First-principles data

TaMn (Pm-3m, no. 221); DFT-r2SCAN; shear modulus 129 GPa; Young's modulus 332 GPa
Y5TaN6 (C2/m); DFT-r2SCAN; shear modulus 142 GPa; Young's modulus 343 GPa; Poisson ratio 0.20; density 7.20 g/cm³; hydrostatic bulk modulus 194 GPa; universal anisotropy index 0.02
PrH2 (Fm-3m); DFT-r2SCAN; shear modulus 42.8 GPa; Young's modulus 107 GPa; Poisson ratio 0.25; density 5.53 g/cm³; hydrostatic bulk modulus 71.6 GPa; universal anisotropy index 0.68 [lab value: density 5.65 g/cm³]
LaNi$_{4}$B$_{4}$ (P4$_{2}$/n, no. 86); DFT-r2SCAN; shear modulus 79.1 GPa; Young's modulus 209 GPa; Poisson ratio 0.32; density 7.05 g/cm³; hydrostatic bulk modulus 192 GPa; universal anisotropy index 0.31
Ba$_{6}$AgIn (I4/mmm, no. 139); DFT-r2SCAN; shear modulus 8.4 GPa; Young's modulus 20.8 GPa; Poisson ratio 0.24; density 4.19 g/cm³; hydrostatic bulk modulus 13.2 GPa; universal anisotropy index 0.02
PtSnF$_{6}$ (C2/m, no. 12); r2SCAN+rVV10; shear modulus 12.8 GPa; Young's modulus 34.6 GPa; Poisson ratio 0.35; density 6.27 g/cm³; hydrostatic bulk modulus 32.6 GPa; universal anisotropy index 7.5
Cs$_{2}$Ag$_{2}$Ni(SCN)$_{6}$·2H$_{2}$O (P2$_{1}$/c, no. 14); r2SCAN+rVV10; shear modulus 5.9 GPa; Young's modulus 15.6 GPa; Poisson ratio 0.33; density 3.03 g/cm³; hydrostatic bulk modulus 12.3 GPa; universal anisotropy index 1.9
LaZrPt (P4/nmm, no. 129); DFT-r2SCAN; shear modulus 25.4 GPa; Young's modulus 69.8 GPa; Poisson ratio 0.37; density 9.07 g/cm³; hydrostatic bulk modulus 91.2 GPa; universal anisotropy index 0.96